Computed values

Within r²SCAN, orthorhombic Ir1 Ni2 Zr1 (space group Pmmn) is found to have an absolute local spin moment on Ni including SOC of 0.31 μB, an absolute local spin moment on Ir including SOC of 0.16 μB and a total m_s (with SOC) of 0.59 μB per formula unit.